Computed values

At the DFT-HSE06 level, palladium diarsenide (PdAs2) (C2/c) shows a magnetic moment per atom of 0.00 μ_B/atom.

According to r2SCAN+rVV10, Cs3Bi7Se12 (Cm) has a bulk modulus of 32 GPa.

According to r2SCAN+SOC, CdSnAsP (R3m) (remark: The undoped crystal's own electrons and holes change the coefficient by 10 μV/K or more up to 10²⁰ per cm³ at 300 K, up to 10²⁰ at 600 K and up to 10²⁰ at 900 K, and the second set's often at heavier doping and lower temperature too. Those values, of which some even have their sign reversed, hang on the overlap, and on giving electrons and holes the same relaxation time. r2SCAN can close a real gap. HSE06 gives these bands a gap of 0.05 eV) has a Seebeck coefficient along a at zero doping and T = 300 K of -34 uV/K, a Seebeck coefficient along a at zero doping and T = 600 K of -37 uV/K, a Seebeck coefficient along a at zero doping and T = 900 K of -47 uV/K, a Seebeck coefficient Sc of the undoped material at 300 K of -14 uV/K, a Seebeck coefficient Sc of the undoped material at 600 K of -29 uV/K and a Seebeck coefficient Sc of the undoped material at 900 K of -86 uV/K.

According to DFT-r2SCAN, CdAl4As4S (R3m) (temperature: 600 K) has a median phonon MFP for thermal transport of 38 nm, a median phonon group velocity (heat-carrying modes) of 2.5 km/s and a thermal-conductivity-weighted median phonon lifetime of 14 ps.

At the DFT-r2SCAN level, moganite (silica) (C2/c) (temperature: 600 K) shows a cubic anharmonicity of the forces at classical thermal amplitudes as a percentage of the harmonic term of 19, a four-phonon scattering as a percentage of all scattering of heat-carrying phonons of 31 and an off-diagonal contribution to lattice thermal conductivity in percent of 26.

At the DFT-r2SCAN level, SrNiZn3 (Pm-3m) shows a Ni–Zn nearest-neighbor distance of 2.31 Å and a Sr–Zn nearest-neighbor distance of 3.27 Å.

At the r2SCAN+rVV10 level, CsTl2PuI6 (P1) shows an energy above the convex hull of 53 meV per atom, an atomization energy per atom of 2.97 eV atom⁻¹, a mass density of 5.27 g/cm^3 and a formation energy per atom including spin-orbit coupling of -1.124 eV atom⁻¹.

At the DFT-r2SCAN level, PdAuAl (Cmcm) shows a L* of 85, a CIE 1976 a* coordinate of 5, a color parameter b* of 28 and a chroma C* of 29.

According to DFT-r2SCAN, Al2MoO6 (P42/mnm) has a Pugh's ratio B/G of 1.72, a vl of 9.36 km/s, a shear wave velocity of 5.36 km/s, an average sound velocity of 5.95 km/s, a θ_Debye of 834 K and a minimum lattice thermal conductivity of 2.5 W/(m·K).

According to DFT-r2SCAN, LaGaSn (P3m1) has a 400–700 nm absorption cross section per volume of a sphere in water in the small-particle limit of 11 μm²/μm³ and a 700–1350 nm absorption cross section per volume of a sphere in water in the small-particle limit of 4.8 μm²/μm³.

At the HSE06+SOC level, holes in chalcopyrite CuGaS2 (I-42d) shows a peak thermoelectric power factor per relaxation time at 300 K for a thermopower magnitude of 100 μV/K or more of 15 ×10¹⁰ W/(m K² s).

At the DFT-HSE06 level, CaHg(CO3)2 (R-3) shows a calculated energy gap of 3.79 eV.

At the DFT-r2SCAN level, the (11-20) surface of Mn2SnF6 (P-31m) (11.1 Å film) shows a surface electron affinity (EA) of 2.25 eV.

According to r2SCAN+D3(BJ)-ATM, CaSc2TiO6 (R3) has a mean high-frequency relative permittivity of 4.494, a n_avg (long-wavelength limit, mean over directions) of 2.120 and a refractive index difference ne − no of -0.075.

According to DFT-r2SCAN, ScZrCoNi (F-43m) has a number of 3d electrons per nickel atom in filled states of 8.8 and an occupied Ni 3d band centre relative to EF of -2.53 eV.

According to r2SCAN+rVV10, Tl9BiTe6 (I4/m) has a calculated energy gap of 0.71 eV.

At the DFT-r2SCAN level, ScPtIn (P-62m) shows a formation energy of -1.03 eV atom⁻¹.

At the DFT-PBEsol level, Hf2Nb2VN5 (P3m1) shows a bulk modulus of 298 GPa.

According to DFT-r2SCAN, the (110) face of CsCl2 (I4/mmm) (10.0 Å thick film) has a surface formation energy of 0.10 J/m2.

At the DFT-HSE06 level, Gd2GeO5 (Pnma) shows a calculated lowest direct bandgap of 5.48 eV.

At the r2SCAN+rVV10 level, Sr3SbAs2 (P-62m) shows a mean atoms-in-molecules (AIM) basin volume for Sr of 21.4 Å³, a mean atoms-in-molecules (AIM) basin volume for Sb of 48.8 Å³ and a mean atoms-in-molecules (AIM) basin volume for As of 41.7 Å³.

According to PET-OMAD-S (machine-learned potential), Ga5N3P2 (R-3m) (remark: without LO-TO splitting) has a top zone-centre optical mode of 549 1/cm.

At the revPBE0 level, SnGeTiO6 (P312) shows an elastic tensor component C33 of 307.6 GPa, an elastic tensor component C44 of 121.7 GPa, a Poisson's ratio (Hill) of 0.281, a longitudinal wave speed cL in a polycrystal of 7.992 km/s, a polycrystalline transverse sound velocity of 4.413 km/s and a Debye temperature ΘD from the average sound velocity of 668.4 K.

At the r2SCAN, against HSE06's band edges level, Sb incorporated on the Te sublattice in Be2PoTe (I-42d) shows an acceptor ionization energy of 0.26 eV and a distance of the deepest charge transition level from the closer band edge of 0.26 eV.

At the r2SCAN+DMFT at 600 K with a fixed double counting, paramagnetic level, Nb2Mn (I4/mmm) (double counting: fixed, bands: r2scan, kelvin: 600) shows a DMFT spectral gap in the paramagnetic state of 0.0 eV, a DMFT quasiparticle mass enhancement m*/mb of 1.10, a DMFT electronic specific heat coefficient per formula unit of 4.0 mJ/(mol K²), a largest long-time local moment (z component, paramagnetic DMFT) of 0.10 μB and a largest equal-time local moment ⟨m_z²⟩^(1/2) from dynamical mean-field theory (DMFT) of 1.78 μB.

At the DFT-HSE06 level, Ta3Ti3In2 (I4mm) shows an average volume per atom of 18.4 Å³ per atom.

According to r2SCAN+U, Sr2ScMoO6 (P21/c) has an effective electron mass in the b direction of 0.58 m₀, a me* along a of 0.62 m₀ and an effective mass of electrons along the ab-plane normal of 28 m₀.

At the DFT-r2SCAN level, Ca3Pt4Si4 (Immm) shows a real part of the dielectric function at 633 nm of -8.3 and an ε2 at 633 nm of 13.

At the PET-OMAD-S (machine-learned potential) level, GaB3P2Sb2 (Cmm2) shows an average volume per atom of 16.5 Å³ per atom.

According to RPA@r2SCAN, YCu3B2 (P6/mmm) has a formation energy of 0.05 eV atom⁻¹.

At the DFT-HSE06 level, Tl4PbI6 (Pbam) shows an electronic contribution to the dielectric constant of 6.07, a refractive index (RI) of 2.46, a birefringence δ of 0.008, a below-gap reflectance of 0.178 and an electronic part of the polarisability (αel) of 64.1 Å³ per formula unit.

According to PET-OMAD-S (machine-learned potential), Nb2GaSi (P63/mmc) has a formation energy of -0.25 eV atom⁻¹.